{"compound": "RhSbO4", "space_group": "I41md", "method": "DFT (PBEsol)", "unit cell volume [Å³]": 269.3, "number of atoms in the cell": 24, "volume per atom [Å³]": 11.22}
{"compound": "Mg15In8SnP8N32", "space_group": "P1", "method": "r2SCANh", "unit cell volume (64 atoms) [Å³]": 764.2, "volume per atom [Å³]": 11.94}
{"compound": "Sr4Fe6O12Te", "space_group": "I-43m", "method": "DFT (r2SCAN)", "unit cell volume [Å³]": 908.0, "number of atoms in the cell": 46}
{"compound": "HfTaSi2C4", "space_group": "P3m1", "method": "DFT (PBEsol)", "unit cell volume (8 atoms) [Å³]": 100.2}
{"compound": "lutetium indium aluminum arsenide (LuInAl2As4)", "space_group": "P4/mmm", "method": "DFT (PBEsol)", "unit cell volume (8 atoms) [Å³]": 164.6}
{"compound": "Si(SO4)2", "space_group": "Pnnm", "method": "HSEsol", "unit cell volume [Å³]": 231.4, "number of atoms in the cell": 22}
{"compound": "tantalum monofluoride", "space_group": "P-1", "method": "DFT (r2SCAN)", "unit cell volume (76 atoms) [Å³]": 1293, "volume per atom [Å³]": 17.01}
{"compound": "Ti-Mo-Co compound Ti3MoCo4", "space_group": "R-3m", "method": "DFT (PBEsol)", "unit cell volume (hexagonal axes) [Å³]": 306.6, "number of formula units Z": 3}
{"compound": "Nb-Pt-In compound Nb6PtIn", "space_group": "Pm-3", "method": "DFT (r2SCAN)", "unit cell volume (8 atoms) [Å³]": 143.4}
{"compound": "lead tin sulfide (Pb3SnS4)", "space_group": "Cmmm", "method": "DFT (PBEsol)", "unit cell volume [Å³]": 402.9, "number of formula units Z": 2, "volume per atom [Å³]": 25.18}
{"compound": "Ag-Au-Cu-Sn compound Ag3AuCu2Sn2", "space_group": "Amm2", "method": "DFT (PBEsol)", "unit cell volume (Z = 2) [Å³]": 270.9, "volume per atom [Å³]": 16.93}
{"compound": "V-Co compound V3Co2", "space_group": "P4/mmm", "method": "PET-OMat-S (machine-learned potential)", "unit cell volume [Å³]": 123.8, "number of formula units Z": 2, "volume per atom [Å³]": 12.38}